| formula | symmetry | case | theory | remark | result |
|---|---|---|---|---|---|
| ordered Sn0.5Si0.5O2 | Pmn21, no. 31 | - | DFT-r2SCAN | - | lowest Γ-point phonon frequency excluding acoustic modes (imaginary reported as negative) 129.2 cm⁻¹; average lattice thermal conductivity at 300 K 15.85 W/mK; lattice thermal conductivity (κxx + κyy + κzz)/3 at 300 K with one isotope per element 16.23 W/mK |
| Au3Cd2 | I4/mmm, no. 139 | in the unit cell of Au3Ag2 | PET-OMAD-S (machine-learned potential) | - | lowest Γ-point phonon frequency excluding acoustic modes (imaginary reported as negative) 47.77 cm⁻¹ |
| SiZrCN | R3m, no. 160 | - | MACE-MPA-0 (machine-learned potential) | - | lowest Γ-point phonon frequency excluding acoustic modes (imaginary reported as negative) -84.74 cm⁻¹ |
| ordered In0.8Al0.2P0.8As0.2 | I-4m2, no. 119 | - | GFN1-xTB (tight binding) | - | lowest Γ-point phonon frequency excluding acoustic modes (imaginary reported as negative) 33.25 cm⁻¹ |
| ordered Zn0.5Cd0.5O | P4/mmm, no. 123 | +1.2% [001] uniaxial strain | DFT-PBEsol | - | lowest Γ-point phonon frequency excluding acoustic modes (imaginary reported as negative) -119.6 cm⁻¹ |
| rhombohedral sulphur | R-3, no. 148 | at p = 1 GPa | vdW-DF3-opt1 | - | lowest Γ-point phonon frequency excluding acoustic modes (imaginary reported as negative) 120.0 cm⁻¹ |
| ordered Zr0.25Ti0.75S2 | R-3m, no. 166 | - | optB88-vdW | - | lowest Γ-point phonon frequency excluding acoustic modes (imaginary reported as negative) -91.89 cm⁻¹ |
| LiSeAsS | Pm | - | rev-vdW-DF2 | - | lowest Γ-point phonon frequency excluding acoustic modes (imaginary reported as negative) 101.9 cm⁻¹ |
| MoPtAl2 | P4/mmm, no. 123 | (001) plane strained biaxially by -3%, remaining dimensions unchanged | DFT-r2SCAN | - | lowest Γ-point phonon frequency excluding acoustic modes (imaginary reported as negative) 132.5 cm⁻¹ |
| Ba2PtGa | R3m | - | DFT-r2SCAN | - | lowest Γ-point phonon frequency excluding acoustic modes (imaginary reported as negative) 43.14 cm⁻¹ |
| Hg2Ag3 | C2/m | - | MACE-MPA-0 (machine-learned potential) | - | lowest Γ-point phonon frequency excluding acoustic modes (imaginary reported as negative) 54.70 cm⁻¹ |
| CaCr2As2 | P-3m1, no. 164 | - | DFT-HSE06 | not the ground state | lowest Γ-point phonon frequency excluding acoustic modes (imaginary reported as negative) 104.5 cm⁻¹ |